| formula | space group | method | result |
|---|---|---|---|
| BiGaSbO6 | P-31c, #163 | DFT-r2SCAN | real permittivity ε′ at 633 nm 4.1; ε_2 at 633 nm 2.5 |
| CoNi6Al | P4/mmm | DFT-r2SCAN | real permittivity ε′ at 633 nm -12; ε_2 at 633 nm 24 |
| Ag2AsSe2S | Cmc21, #36 | r2SCAN+rVV10 | real permittivity ε′ at 633 nm 6.6; ε_2 at 633 nm 1.7 |
| La8CSe4S3 | R-3m, #166 | r2SCAN+rVV10 | real permittivity ε′ at 633 nm -0.39; ε_2 at 633 nm 3.1 |
| PdPt2As | Cmcm, #63 | DFT-r2SCAN | real permittivity ε′ at 633 nm -2.4; ε_2 at 633 nm 23 |
| Ca2Ni2Rh | Immm, #71 | DFT-r2SCAN | real permittivity ε′ at 633 nm 1.3; ε_2 at 633 nm 20 |
| AgAuTa2S4 | P-3m1, #164 | DFT-r2SCAN | real permittivity ε′ at 633 nm 13; ε_2 at 633 nm 12 |
| MgTiCoNi | F-43m | DFT-r2SCAN | real permittivity ε′ at 633 nm 3.1; ε_2 at 633 nm 27 |
| Sr4La2Sb3O2 | I4/mmm, #139 | r2SCAN+rVV10 | real permittivity ε′ at 633 nm 10; ε_2 at 633 nm 2.7 |
| Y6AsP3Se2 | C2/m | DFT-r2SCAN | real permittivity ε′ at 633 nm 6.9; ε_2 at 633 nm 3.2 |
| ScAgAuIn | F-43m, #216 | DFT-r2SCAN | real permittivity ε′ at 633 nm -6.9; ε_2 at 633 nm 18 |
| Ca2LaInTe4 | P2/m, #10 | r2SCAN+rVV10 | real permittivity ε′ at 633 nm 11; ε_2 at 633 nm 3.0 |
| Ca2Zn3Al6 | P-62m | DFT-r2SCAN | real permittivity ε′ at 633 nm 14; ε_2 at 633 nm 38 |
| CaLaCu10 | Pmmm, #47 | DFT-r2SCAN | real permittivity ε′ at 633 nm -8.3; ε_2 at 633 nm 9.6 |
| MgAuZn4 | F-43m, #216 | DFT-r2SCAN | real permittivity ε′ at 633 nm -17; ε_2 at 633 nm 45 |
| SnBiSb2 | R-3m, #166 | r2SCAN+rVV10 | real permittivity ε′ at 633 nm -41; ε_2 at 633 nm 13 |
| BaSr3Pd | Cmmm, #65 | r2SCAN+rVV10 | real permittivity ε′ at 633 nm -7.4; ε_2 at 633 nm 8.4 |
| MgMnRu2C | P4/mmm, #123 | DFT-r2SCAN | real permittivity ε′ at 633 nm 2.8; ε_2 at 633 nm 17 |
| SrRu2As2 | I4/mmm, #139 | DFT-r2SCAN | real permittivity ε′ at 633 nm 5.1; ε_2 at 633 nm 14 |
| TaW | P21/m, #11 | DFT-r2SCAN | ε_2 at 633 nm 22 |
| CoIrZnAl | F-43m, #216 | DFT-r2SCAN | real permittivity ε′ at 633 nm -7.9; ε_2 at 633 nm 24 |
| Pd5Pt6Al | Immm, #71 | DFT-r2SCAN | real permittivity ε′ at 633 nm -19; ε_2 at 633 nm 22 |
| CaYRu4 | F-43m, #216 | DFT-r2SCAN | real permittivity ε′ at 633 nm -22; ε_2 at 633 nm 30 |
| BaPdInSn2 | I4mm, #107 | DFT-r2SCAN | real permittivity ε′ at 633 nm -3.2; ε_2 at 633 nm 12 |